First-principles data

SrMgNiF₆ (P3̄1c), neutral Va_Mg defect, Mg-rich; r2SCAN+U; energy of formation 11.08 eV
Bi₈Ti₄O₂₁ (C2); DFT-r2SCAN; theoretical lowest direct bandgap 1.97 eV; theoretical Eg (with SOC) 1.90 eV